DFT results

Ga12Pt7Ca2 in P-6 by r2SCAN -> Fermi-level DOS including spin-orbit effects 0.26 per eV per atom
Cs3NaHg2F9 in P-3m1 by r2SCAN -> Fermi-level DOS including spin-orbit effects 0.19 per eV per atom
GaNb5Sb2 in I4/mcm by r2SCAN -> Fermi-level DOS including spin-orbit effects 0.45 per eV per atom
AlZn2Au5 in Pbam by r2SCAN -> Fermi-level DOS including spin-orbit effects 0.25 per eV per atom
Am2MnBaS5 in I4/mcm by r2SCAN -> Fermi-level DOS including spin-orbit effects 0.85 per eV per atom
AuSc4C2P in P-6m2 by r2SCAN -> Fermi-level DOS including spin-orbit effects 0.24 per eV per atom
ScHf2Zr4Ti in P4/mmm by r2SCAN -> Fermi-level DOS including spin-orbit effects 1.53 per eV per atom, cohesive energy Ec including the spin-orbit interaction 5.29 eV/atom
ZnAu6Ca5 in Immm by r2SCAN -> Fermi-level DOS including spin-orbit effects 0.51 per eV per atom
ScCoPt2 in P4/mmm by r2SCAN -> Fermi-level DOS including spin-orbit effects 0.33 per eV per atom, cohesive energy Ec including the spin-orbit interaction 5.56 eV/atom
ordered SrNi2Sb0.5As1.5 in P-4m2 by r2SCAN -> Fermi-level DOS including spin-orbit effects 0.61 per eV per atom
Ag3Pt8Y in R3m by r2SCAN -> Fermi-level DOS including spin-orbit effects 0.53 per eV per atom
SnY5S4 in I4/m by r2SCAN -> Fermi-level DOS including spin-orbit effects 0.35 per eV per atom
BiSn8 in I4/mmm by r2SCAN -> Fermi-level DOS including spin-orbit effects 0.52 per eV per atom
C15 W2Hf in Fd-3m by r2SCAN -> Fermi-level DOS including spin-orbit effects 0.38 per eV per atom, cohesive energy Ec including the spin-orbit interaction 7.23 eV/atom
BaIrZn2Sn in P4/mmm by r2SCAN -> Fermi-level DOS including spin-orbit effects 0.61 per eV per atom
Ta2La3N6 in I4/mmm by r2SCAN -> Fermi-level DOS including spin-orbit effects 0.16 per eV per atom, cohesive energy Ec including the spin-orbit interaction 6.67 eV/atom